Simulation summary

- Ti3Ni3PdAs4 in Pm: r2SCAN product of resistivity and electron mean free path along the least favourable axis 159 ×10⁻¹⁶ Ω m²
- Pr₂Zn₅Sn intermetallic in Cmcm: r2SCAN product of resistivity and electron mean free path along the least favourable axis 59.4 ×10⁻¹⁶ Ω m²
- Sr₂Au₆GeSi in Pmmn: r2SCAN product of resistivity and electron mean free path along the least favourable axis 22.6 ×10⁻¹⁶ Ω m²
- titanium platinum arsenide (Ti₂PtAs₂) in P6₃/mmc: r2SCAN product of resistivity and electron mean free path along the least favourable axis 44.6 ×10⁻¹⁶ Ω m²
- Ta₃Nb₄V intermetallic in P4/mmm: r2SCAN product of resistivity and electron mean free path along the least favourable axis 10.1 ×10⁻¹⁶ Ω m²
- MnNi5 in Amm2: r2SCAN product of resistivity and electron mean free path along the least favourable axis 11.9 ×10⁻¹⁶ Ω m², current spin polarisation P 60 %
- Sc₂MgAu₂Zn₂Al in P4̄m2: r2SCAN product of resistivity and electron mean free path along the least favourable axis 20.0 ×10⁻¹⁶ Ω m²
- LiMg₃Rh₂ intermetallic in P3̄m1: r2SCAN product of resistivity and electron mean free path along the least favourable axis 17.7 ×10⁻¹⁶ Ω m²